We ran DFT-r2SCAN on In2Si2O7 (space group C2/m) and found that its 2p-projected electron count per O site in the occupied bands is 5.1 and its oxygen 2p band centre (filled states only, valence band top at zero) is -2.33 eV. We ran DFT-r2SCAN on intermetallic ZrCuGa (space group P6_3/mmc) and found that its average atomic basin volume of zirconium from Bader analysis is 14.3 Å^3, its average atomic basin volume of copper from Bader analysis is 16.3 Å^3 and its average atomic basin volume of gallium from Bader analysis is 18.0 Å^3. We ran DFT-PBEsol on CaHN (space group Pnma) and found that its frequency of the lowest Γ-point optical mode (negative values denote imaginary frequencies) is 139.6 cm-1, its mean clamped-ion dielectric constant is 4.886 and its isotropically averaged refractive index n(λ → ∞) is 2.211. When BaAgNpO5 (space group C2/c) is calculated with r²SCAN+SOC, the energy separation of the spin-split valence bands is 0.00 meV, the α (VB spin splitting) is 0.00 eV Å, the conduction band spin-splitting energy is 0.00 meV and the spin-splitting parameter α of the conduction band is 0.00 eV Å. When CaZr4(PO4)6 (space group R-3) is calculated with DFT-r2SCAN, the high-frequency dielectric constant is 2.87, the phonon contribution to the static permittivity is 6.29, the n is 1.69, the linear birefringence is 0.005, the normal-incidence reflectance below the band gap is 0.066 and the αel is 46.9 Å³ per formula unit. When C8H10O4 (space group P-1) is calculated with r²SCAN+rVV10 shifted to the HSE06 gap, the n∞ is 1.76, the high-frequency dielectric constant is 3.10, the n at 589 nm is 1.85, the long-wavelength birefringence is 0.607, the birefringence at a wavelength of 589 nm is 0.792 and the E_onset (direct absorption, α = 1/μm) is 3.42 eV. We ran r²SCAN+rVV10 on 6H SiC(0001)B/P-3m1 CaMg2N2(0001) and found that its work of separation is 2.82 J/m2, its shortest interfacial contact distance is 1.66 Å and its interfacial dipole shift is 1.25 eV. We ran HSE06+BSE on CaS2 (space group Pna21) and found that its binding energy of the lowest zero-momentum exciton is 0.436 eV and its BSE refractive index at 589 nm is 2.628. When intermetallic V4FeIr5 (space group P4/mmm) is calculated with DFT-PBEsol, the magnetic moment per atom is 0.22 μB/atom. We ran DFT-r2SCAN on the gadolinium niobium oxide GdNbO4 (space group C2/c) and found that its electron effective mass along a direction 12° from [001] is 1.4 m0, its effective electron mass at 12° to the a* axis is 2.2 m0 and its conduction-band effective mass along b is 3.9 m0. We ran DFT-r2SCAN on a neutral vacancy on the As sublattice (V_As) (site 1 of 3) in gallium aluminum arsenide Ga6AlAs7 (space group R3) (supercell of 42 atoms) and found that its calculated energy separation between the highest filled and lowest empty states is 0.000 eV. When Ba4SrS5 (space group Immm) (at 600 K) is calculated with r²SCAN+rVV10, the lattice thermal conductivity κL is 2.4 W/m·K, the κL (isotopically pure) is 2.4 W/m·K, the lattice thermal conductivity κL for 100 nm grains is 1.6 W/m·K, the lattice component of thermal diffusivity is 1.9 mm²/s, the CV is 1.30 MJ/(m³ K) and the heat-capacity-weighted mean anharmonic linewidth relative to frequency (%) is 5.7. When Fm-3m Ir(111) on P-3m1 SrMg2Bi2(0001) is calculated with r²SCAN+rVV10 with HSE06 band edges (remark: this method failed a lab check: a barrier's change between two metals on one substrate), the φBn is 0.14 eV. We ran r²SCAN+rVV10 shifted to the HSE06 gap on the thallium fluoride TlF (space group Pbcm) and found that its E_onset (direct absorption, α = 1/μm) is 3.87 eV, its calculated absorption onset energy minus bandgap is 0.29 eV, its E_onset (direct absorption, α = 10/μm) is 4.05 eV, its α at 589 nm (direct transitions only) is 0.00 per μm and its ideal solar cell efficiency η (thickness L = 0.5 μm, direct absorption) is 0.1 %. When ordered Hf0.5Zr0.5As (space group P-3m1) is calculated with DFT-r2SCAN (remark: metallic, and in good metals electrons carry most of the heat), the bulk-to-shear modulus ratio is 1.82, the longitudinal sound velocity vL is 5.10 km/s, the sound velocity vT (shear mode) is 2.87 km/s, the average sound velocity is 3.20 km/s, the Debye characteristic temperature is 350 K and the κL,min is 0.82 W/m·K. We ran r²SCAN+U on La2Cu2O5 (space group Pbam) and found that its shear modulus is 51 GPa and its Young modulus is 138 GPa.